Calculated properties

MgTe(10-10) on ferroelectric orthorhombic HfO2(100) by r2SCAN+rVV10 with HSE06 band edges -> valence offset (film less substrate) 3.33 eV, conduction offset (film less substrate) 0.399 eV
Si2CN4(100) on Ca3BiN(110) by r2SCAN+rVV10 with HSE06 band edges -> valence offset (film less substrate) -3.05 eV, conduction offset (film less substrate) 2.01 eV